With DFT-r2SCAN, we obtain for CoIn2Si2 (space group C2/m) a rise of the highest Raman-active line for 1% of linear compression of 6.69 cm⁻¹.